Q: What does HSE06 give for CsNa5Bi2 (P3m1)?
A: The cell volume (8 atoms) is 300.2 Å³.

Task: estimate the r2SCAN result for YHfN2 (R-3m).
Answer: volume of the unit cell (hexagonal axes) 154.6 Å³ and number of atoms in the cell 12

Task: estimate the PET-OMat-S (machine-learned potential) result for tetragonal ZrCrW (P-4m2, no. 115).
Answer: conventional cell volume (Z = 4) 204.1 Å³ and volume per atom 17.01 Å³

Task: estimate the PET-OMAD-S (machine-learned potential) result for cuprite (Cu2O).
Answer: unit-cell volume (Z = 2) 75.41 Å³

Task: estimate the PBEsol result for hexagonal ordered Sn1.5Ge1.5N4 (P-6, no. 174).
Answer: volume of the unit cell (14 atoms) 198.7 Å³

Q: What does PBE give for fluorapatite (Ca5(PO4)3F)?
A: The unit-cell volume (42 atoms) is 540.5 Å³.

Q: What does PET-MAD-S 1.6 (machine-learned potential) give for NiAs-type MoN (P63/mmc)?
A: The cell volume V (4 atoms) is 39.99 Å³.

Q: What does PBEsol give for Na2B4N5H (Pnma)?
A: The unit-cell volume is 530.4 Å³, the number of formula units Z is 4 and the volume per atom is 11.05 Å³.

Task: estimate the PBEsol result for monoclinic Ac4N2Se2O (Cm, no. 8).
Answer: unit cell volume (18 atoms) 501.2 Å³

Task: estimate the r2SCAN result for Tl3In3TeS2 (P31m).
Answer: unit cell volume 267.4 Å³ and number of formula units Z 1

Task: estimate the PET-OMAD-S (machine-learned potential) result for trigonal CdPbSeTe (P3m1, no. 156).
Answer: unit-cell volume (4 atoms) 146.7 Å³

Q: What does r2SCAN give for tetragonal Gd2MgNi2 (P4/mbm, no. 127)?
A: The unit cell volume is 204.7 Å³ and the number of formula units Z is 2.

Task: estimate the SevenNet-0 (machine-learned potential) result for tetragonal WAs (I4_1md, no. 109).
Answer: unit cell volume 132.8 Å³, number of formula units Z 4 and volume per atom 16.60 Å³

Q: What does r2SCAN give for monoclinic Li2Ag4As2TeS7 (Pm, no. 6)?
A: The volume of the conventional unit cell is 368.6 Å³ and the number of formula units Z is 1.

Task: estimate the r2SCAN+U+rVV10 result for calcite-type MnCO3.
Answer: cell volume (hexagonal axes, Z = 6) 306.3 Å³

Q: What does r2SCAN give for TaIrP (Pnma)?
A: The conventional cell volume is 172.9 Å³ and the number of formula units Z is 4.

Q: What does r2SCAN give for Pb3HfZr2Se9 (P3m1)?
A: The volume of the conventional unit cell is 448.1 Å³ and the number of formula units Z is 1.

Task: estimate the OFR2 result for V4GaSnC2 (P-6m2).
Answer: unit cell volume (Z = 1) 99.46 Å³

Q: What does r2SCAN give for monoclinic AlMo4N5 (Cm, no. 8)?
A: The conventional cell volume is 1589 Å³ and the number of atoms in the cell is 160.

Q: What does LDA give for Pd4SeO3 (I-42m)?
A: The unit-cell volume (16 atoms) is 223.2 Å³.

Task: estimate the PBEsol+U result for BaCaMo2O8 (I-4).
Answer: conventional cell volume 349.0 Å³, number of formula units Z 2 and volume per atom 14.54 Å³

Task: estimate the HSE06 result for cubic ScPdNi4 (F-43m, no. 216).
Answer: cell volume V 303.1 Å³ and number of formula units Z 4

Task: estimate the GFN1-xTB (tight binding) result for rhombohedral ordered CoGe0.25Si0.75 (R3, no. 146).
Answer: volume of the unit cell (hexagonal axes) 278.2 Å³ and number of atoms in the cell 24

Task: estimate the SevenNet-l3i5+D3(BJ) (machine-learned potential) result for Sc4InN5 (C2/m).
Answer: cell volume (20 atoms) 230.4 Å³